{"formula": "TaAm2YO6", "sg": "P21/c, #14", "xc": "r2SCAN", "magnetic moment [μB/atom]": 0.0}
{"formula": "Ni2SiO4", "sg": "Fd-3m", "xc": "r2SCAN", "calculated band gap [eV]": 2.6}
{"formula": "L12 AuCu3", "sg": "Pm-3m, #221", "case": "at 300 kelvin", "xc": "r2SCAN", "median free path (heat carriers) [nm]": 14, "median speed (heat carriers) [km/s]": 2.2, "median lifetime (heat carriers) [ps]": 5.7}
{"formula": "LiBa4CuO10C2", "sg": "I-42m, #121", "xc": "r2SCAN", "distance to the next valence band [eV]": 0.25}
{"formula": "Mg2CdZnO4", "sg": "R-3m", "case": "+2% uniaxial strain along [0001]", "xc": "PBEsol", "lattice constant a [Å]": 3.057, "lattice constant c [Å]": 30.98, "density [g/cm³]": 5.769, "mean distance to the nearest neighbour [Å]": 2.157, "shortest distance from Mg to its first shell of neighbours [Å]": 2.119, "longest distance from Mg to its first shell of neighbours [Å]": 2.135}
{"formula": "Ga2Pt2MgCa", "sg": "P-3m1, #164", "xc": "r2SCAN", "mean Bader basin volume (Ca) [Å³]": 14.1, "mean Bader basin volume (Mg) [Å³]": 5.5, "mean Bader basin volume (Pt) [Å³]": 29.5, "mean Bader basin volume (Ga) [Å³]": 17.3}
{"formula": "SnGa2Te", "sg": "I-42d, #122", "xc": "r2SCAN+rVV10", "highest phonon frequency [cm-1]": 247, "highest longitudinal phonon frequency at gamma [cm-1]": 247, "mean phonon frequency [cm-1]": 134, "Debye temperature of the mean phonon frequency [K]": 257, "widest phonon gap [cm-1]": 13, "zero point energy [meV/atom]": 24.9}
{"formula": "Pnma Ni3B(010)/P63/mmc V2AlC(0001) stack", "xc": "r2SCAN+rVV10", "work of separation [J/m²]": 5.80, "shortest distance across [Å]": 2.30, "contact potential [eV]": 0.0497}